- Ca₄Sb₂Te (I4̄2d): r²SCAN+SOC spin-orbit split-off energy 0.59 eV, magnitude of the valence-band spin splitting 0.00 meV, spin-orbit-induced spin splitting in the conduction band 0.00 meV
- Cd₆GeO₈ (Fm3̄m): r²SCAN+SOC spin-orbit split-off energy 0.018 eV, magnitude of the valence-band spin splitting 0.00 meV, valence-band spin-splitting strength αv 0.00 eV Å, spin-orbit-induced spin splitting in the conduction band 0.00 meV, conduction-band spin-splitting coefficient α 0.00 eV Å
- half-Heusler AlLiSn: r²SCAN+SOC spin-orbit split-off energy 0.50 eV, magnitude of the valence-band spin splitting 0.00 meV, spin-orbit-induced spin splitting in the conduction band 0.00 meV
- SrMgSe2 (R-3m): r²SCAN+SOC spin-orbit split-off energy 0.40 eV, magnitude of the valence-band spin splitting 0.00 meV, valence-band spin-splitting strength αv 0.00 eV Å, spin-orbit-induced spin splitting in the conduction band 0.00 meV, conduction-band spin-splitting coefficient α 0.00 eV Å
- CsPaO3 (Pm-3m): r²SCAN+SOC spin-orbit split-off energy 1.43 eV, magnitude of the valence-band spin splitting 0.00 meV, valence-band spin-splitting strength αv 0.00 eV Å, spin-orbit-induced spin splitting in the conduction band 0.00 meV, conduction-band spin-splitting coefficient α 0.00 eV Å